crystal, space group, case, functional, remark, result
glassy W25O75, -, "Ag_i defect, site-averaged", r²SCAN, the same calculation in HSE06 failed its lab check; a learned potential made the glass, ε(1+/2+) − Ev 0.56 eV; ε(0/1+) − Ev 2.53 eV; ε(1-/0) − Ev 2.73 eV
Sn2Mn3CuS8, R3m, -, r²SCAN, -, maximum phonon frequency 353 1/cm; phonon band center 189 1/cm; first-moment Debye temperature 363 K; widest gap in the phonon density of states 0 1/cm; zero-point energy correction 35.2 meV/atom; constant-volume specific heat capacity at 298 K 0.446 kJ/(kg K)
C7H5NOS, P-1, -, r2SCAN+rVV10, -, heat of formation -0.11 eV per atom
U3Pb2S8, C2/m, -, r2SCAN+rVV10, -, computed width of the forbidden gap in the insulating spin sub-band 2.60 eV